DFT results

With r2SCAN+rVV10, we obtain for Ni₈La₂SiGe in Immm a unit cell volume of 340.2 Å³ and a number of formula units Z of 2.
With GGA-PBE, we obtain for In₂Co₃ in P3̄m1 (remark: not the ground state) a unit cell volume of 80.44 Å³ and a number of atoms in the cell of 5.